CdZn4Te5 (space group P3m1) by r2SCAN and r2SCAN+rVV10 (remark: signs depend on the cell's orientation) => r33 -4.71 pm/V, r13 1.84 pm/V, r51 1.79 pm/V, r22 0.01 pm/V
AgLi2Se4U (space group P2/m) by DFT (r2SCAN) => free-carrier plasma frequency 1.72 eV, square root of the mean-square Fermi velocity 2.46 ×10⁵ m/s, λ × ρ0 44.5 ×10⁻¹⁶ Ω m², lowest Drude plasma frequency 1.16 eV, ωp,max 2.08 eV, resistivity–mean free path product along the best axis 34.6 ×10⁻¹⁶ Ω m²
AgNiTe (space group P4/nmm) by DFT (r2SCAN) => average QTAIM charge of Ag 0.11 e, average QTAIM charge of Ni 0.11 e, average QTAIM charge of Te -0.22 e
amorphous Ta0.8Sc0.2O2.3 on GaN by r2SCAN with hybrid band edges (remark: a learned potential made the glass; this method failed a lab check: barrier for electrons) => CBO (insulator minus the semiconductor) 1.399 eV
KNaGdScS4 (space group P2/m) by r2SCAN with the gap of HSE06, with independent particles => extinction coefficient κ of the film at a wavelength of 193 nm 1.17, 193 nm refractive index (RI) of the film 2.22
KNiO4Pa (space group Imma) by r2SCAN+U => magnetic moment per atom 0.00 μ_B/atom
Cs2Cd3TeS3 (space group Pna21), Na on Cd's site by r2SCAN+rVV10, against HSE06's band edges => dopant acceptor ionization energy EA − EV 0.82 eV, min(ET − EV, EC − ET) for the deepest defect level 0.82 eV
AgBr6Fr2Lu (space group Fm-3m) by PET-MAD-S 1.6 (machine-learned potential) => compression modulus 24 GPa
Ca3SnTe4 (space group P4/mmm), Te vacancy, site 1d at 0.5 0.5 0.5, in the growth that favours it most by r2SCAN+rVV10 with HSE06 band edges => defect formation energy ΔHD,q (q = +2, EF = EV) 1.93 eV, defect formation energy ΔHD,q (q = 0, EF = EV) 2.52 eV, defect formation energy ΔHD,q (q = -1, EF = EV) 3.30 eV, defect formation energy ΔHD,q (q = -2, EF = EV) 4.20 eV
Co3F4O2 (space group P21/c) by r2SCAN+U => separation of the two highest valence bands in the VBM spin channel 0.05 eV
Hf3Pd2Zn4 (space group C2/m) by DFT (r2SCAN) => ε2^inter(3 eV) 11, ε2^inter(5 eV) 7.6
Li4MnSn2Se7 (space group Cc) by r2SCAN+rVV10 => separation of the two highest valence bands in the VBM spin channel 0.01 eV
amorphous As34Te66 by r2SCAN+rVV10 (remark: a learned potential made the glass) => dens. 5.462 g/cm³, E-modulus 19.683 GPa, mean number of nearest neighbours 2.440, mean bond length 2.688 Å, formation energy E_f 0.120 eV atom⁻¹
CdPb2Se4Sn (space group R3m), +1.6% [0001] uniaxial strain by hybrid DFT (HSE06) => volume 27.4 Å^3/atom
Th2B2C3 (space group Pnnm) by r2SCAN+SOC (remark: The undoped crystal's own electrons and holes change the coefficient by 10 μV/K or more up to 10²¹ per cm³ at 300 K, up to 10²¹ at 600 K and up to 10²¹ at 900 K, and the second set's often at heavier doping and lower temperature too. Those values, of which some even have their sign reversed, hang on the overlap, and on giving electrons and holes the same relaxation time. r2SCAN can close a real gap. HSE06 gives these bands no gap) => carrier concentration n = p in the undoped material at 300 K 1.4e+21 per cm³, carrier concentration n = p in the undoped material at 600 K 1.5e+21 per cm³, carrier concentration n = p in the undoped material at 900 K 1.6e+21 per cm³
Cu2ZnSnSe4 (space group I-42m), Sb on Sn's site by r2SCAN with HSE06 band edges => (1+/0) donor level above the valence band 0.41 eV, (1+/0) donor level below the conduction band 0.19 eV